First-principles data

At the r2SCAN+rVV10 level, Cmcm NbB(010) on Pnma CoB(001) shows an interface separation energy of 4.89 J m⁻², a d_min (film–substrate) of 2.15 Å and a junction contact potential of -0.78 eV.
According to r2SCAN+rVV10, SrSn(010) [Cmcm] on Ti2AlC(0001) [P6_3/mmc] has an interface separation energy of 1.72 J m⁻², a d_min (film–substrate) of 2.97 Å and a junction contact potential of -2.66 eV.
According to r2SCAN+rVV10, YIr2(111) [Fd-3m] on magnesium(0001) [P6_3/mmc] has an interface separation energy of 2.87 J m⁻², a d_min (film–substrate) of 2.63 Å and a junction contact potential of -0.358 eV.
According to r2SCAN+rVV10, samarium(0001) [P6_3/mmc] on zirconium triselenide (001) [P2_1/m] (remark: this method failed a lab check: work of separation) has an interface separation energy of 2.94 J m⁻².
According to r2SCAN+rVV10, Pm-3m YAg(100) on I4mm BaSrTi2O6(110) [perovskite (100)] (remark: this method failed a lab check: work of separation) has an interface separation energy of 3.11 J m⁻².
At the r2SCAN+rVV10 level, Fm-3m Au(111) on P63/mmc Ti(0001) shows an interface separation energy of 4.50 J m⁻², a d_min (film–substrate) of 2.75 Å and a junction contact potential of 0.52 eV.
At the r2SCAN+rVV10 level, germanium dioxide (100) [P4_2/mnm] on zirconia(100) [P4_2/nmc] shows an interface separation energy of 1.27 J m⁻², a d_min (film–substrate) of 1.78 Å and a dipole-induced potential shift at the interface of 2.21 eV.
At the r2SCAN+rVV10 level, scandium diboride (10-11) [P6/mmm] on rubidium iodide (110) [Fm-3m] (remark: this method failed a lab check: work of separation) shows an interface separation energy of 0.40 J m⁻².
At the r2SCAN+rVV10 level, Ba4Sb2O(001) [I4/mmm] on thulium oxysulfide (01-11) [P-3m1] shows an interface separation energy of 0.45 J m⁻², a d_min (film–substrate) of 3.01 Å and a dipole-induced potential shift at the interface of -0.53 eV.
According to r2SCAN+rVV10, I41/a ZrGeO4(001) on R-3 NiTiO3(10-11) has an interface separation energy of 1.30 J m⁻², a d_min (film–substrate) of 1.87 Å and a dipole-induced potential shift at the interface of 0.47 eV.
At the r2SCAN+rVV10 level, I4/mmm VNi3(001) on P4/nmm WO3(001) (remark: this method failed a lab check: work of separation) shows an interface separation energy of 1.85 J m⁻².
According to r2SCAN+rVV10, technetium(0001) [P6_3/mmc] on hafnium nitride (100) [Fm-3m] has an interface separation energy of 3.36 J m⁻², a d_min (film–substrate) of 2.18 Å and a junction contact potential of 2.69 eV.
At the r2SCAN+rVV10 level, niobium(110) [Im-3m] on thallium bromide (110) [Pm-3m] (remark: this method failed a lab check: work of separation) shows an interface separation energy of 1.33 J m⁻².
According to r2SCAN+rVV10, Sn(100) on SiO2(100) (rutile structure) (remark: this method failed a lab check: a work of adhesion's change between two substrates) has a work of interfacial separation per unit area of 0.27 J m⁻², an effective work of adhesion min(W_sep, 2γ_metal) of 0.27 J m⁻² and a contact angle θ of 124 degrees. Experimentally, Sn on SiO2 has a work of adhesion of 0.253 J/m² (505 K, liquid metal, in ultrahigh vacuum, sessile drop).
According to r2SCAN+rVV10, scandium trialuminide (111) bonded to corundum-type alumina(0001) (remark: this method failed a lab check: a work of adhesion's change between two substrates) has a work of interfacial separation per unit area of 1.14 J m⁻², an effective work of adhesion min(W_sep, 2γ_metal) of 1.14 J m⁻² and a contact angle θ of 104 degrees.
According to r2SCAN+rVV10, boron subarsenide (10-11) [R-3m] on NbRuSb(110) [F-43m] has an interface separation energy of 2.64 J m⁻², a d_min (film–substrate) of 2.36 Å and a dipole-induced potential shift at the interface of 1.35 eV.